Computed values

| crystal | functional | remark | electron barrier [eV] | hole barrier [eV] |
|---|---|---|---|---|
| AlP(001) with a NbAl3 overlayer | r²SCAN with HSE06 band edges | this method failed its lab check | -0.01 | 2.27 |
| Si(001) with a Ca5Si3 overlayer | r²SCAN with HSE06 band edges | this method failed its lab check | 0.61 | 0.50 |